Calculated properties

| Compound | Space group | Case | Functional | Remark | Theoretical energy gap [eV] | experimental value |
|---|---|---|---|---|---|---|
| C10H12CdCl2CuN4O7 | P-1 | - | HSE06 | - | 3.57 | - |
| MgB2SiN4 | I-42m, #121 | - | HSE06 | - | 4.31 | - |
| (11-20) TiTa2NbMo4 surface | R-3m, #166 | film 6.8 angstroms in thickness | HSE12 | - | 0.00 | - |
| Tl2UV2S6 | C2/m, #12 | - | HSE06 | - | 0.74 | - |
| C10H18 | P2_1/c, #14 | under 1.5 GPa pressure | DD-r2SCANH | - | 9.58 | - |
| Au8Ag3 | - | thin film exposing the (100) face, thickness ≈ 13 Å, indexed as {510} in the underlying cubic cell, Hg substituted for the outermost Au | PBEsol | - | 0.00 | - |
| AgCuIn2Se2S2 | P1, #1 | - | HSE06 | - | 1.09 | - |
| Fe3Ge | Pm-3n | - | AM05 | - | 0.00 | - |
| Fe2V3O8 | Cmc2_1, #36 | - | HSE06 | - | 1.72 | - |
| Ti2GeO6 | P4_2/mnm, #136 | - | GW (G0W0@r2SCAN) | - | 3.12 | - |
| TiTa2Nb | Fm-3m, #225 | - | r2SCAN | - | 0.00 | - |
| MgYScNi2 | I-4m2, #119 | - | PBEsol | - | 0.00 | - |
| Hg3TeS2F6 | P-3m1, #164 | - | HSE06 | - | 2.48 | - |
| KAg2CuO2 | I4/mmm | - | r2SCAN | - | 0.00 | - |
| LaFe2C2 | I4/mmm, #139 | ε_biax = +4.5% in the (001) plane | HSE06 | - | 0.00 | - |
| orthorhombic BaSi2 | Pnma | -3% uniaxial strain along [010] | LDA | - | 0.78 | unstrained BaSi2 (Pnma): band gap 1.3 eV |
| Sc2TiInO6 | R3, #146 | under 6 GPa pressure | HSE06 | - | 0.00 | - |
| Li2TlAsBr6 | R-3, #148 | - | HSE06 | - | 2.96 | - |
| Mn5Fe2Ni7 | P4/mmm, #123 | ε_biax = +1.2% in the (001) plane | HSE06 | - | 0.00 | - |
| Ba2CoZnO2S2 | P3m1, #156 | - | HSE06 | doubtful: two programs disagree under PBEsol | 3.09 | - |
| InAl3Ga3P4Sb3 | Cm, #8 | ε_biax = +1.5% in the (001) plane | r2SCAN | - | 0.58 | - |
| RbSbTeO6 | P312 | - | HSE06 | - | 4.57 | - |
| Pd2Sn3 | P6_3/mmc, #194 | ε_biax = -1.5% in the (10-10) plane | HSE06 | - | 0.00 | - |
| K3Nd2ErO6 | C2/m, #12 | - | HSE06 | 4f levels left out | 5.24 | - |